Calculated properties

formula	space group	method	remark	energy of mixing from Sn3Sb2Se6 and Sn3Bi2Se6 in the P-31m structure [meV/atom]
Sn3BiSbSe6	P312, No. 149	r2SCAN	doubtful: the cell and its end members may not have kept one structure	0.915